crystal  symmetry  method  result
Si5CGe4  R3m  GFN1-xTB (tight binding)  unit cell volume (hexagonal axes, 30 atoms) 616.6 Å³
InGaAl4Te6  Cm  r²SCAN+D3(BJ)  unit cell volume 773.0 Å³; number of atoms in the cell 24; volume per atom 32.21 Å³
chalcopyrite cadmium germanium phosphide  -  DFT-PBEsol  conventional cell volume 354.6 Å³; number of atoms in the cell 16
cesium bismuth bromide perovskite  -  r²SCAN+rVV10  unit cell volume (Z = 1) 528.9 Å³; volume per atom 37.78 Å³
SrMgO2  P3_121  DFT-HSE06  cell volume V (12 atoms) 183.3 Å³
Ba2LiO2Br  R-3m  r²SCAN+D4  conventional cell volume (hexagonal axes) 460.7 Å³; number of formula units Z 3; volume per atom 25.59 Å³
WPd4  I4/m  r²SCAN+SOC  conventional cell volume 148.1 Å³; number of formula units Z 2
TaSn3S5TeSe2  Pm  rVV10  unit cell volume 309.0 Å³; number of formula units Z 1; volume per atom 25.75 Å³
Sc2NiAl  Pmm2  DFT-PBEsol  volume of the conventional unit cell (4 atoms) 69.09 Å³
Co2SnGeS6  P42cm  DFT-r2SCAN  volume of the unit cell (20 atoms) 455.8 Å³
Ti2Ge5C7  R3m  PET-OMat-S+D3(BJ) (machine-learned potential)  cell volume V (hexagonal axes, Z = 3) 516.1 Å³
Pt3AuB  C2/m  DFT-r2SCAN  cell volume V (20 atoms) 292.2 Å³
MgHg2Te3  Cmc2_1  DFT (LDA)  unit cell volume (Z = 4) 807.5 Å³
CdGaPSe  R3m  GAM  unit cell volume (hexagonal axes, Z = 3) 305.7 Å³; volume per atom 25.48 Å³
chalcopyrite copper aluminum disulfide  I-42d  HSE06+D3  volume of the unit cell (16 atoms) 287.2 Å³
strontium thioaluminate (SrAl2S4)  Cccm  DFT-PBEsol  unit cell volume 638.8 Å³; number of formula units Z 4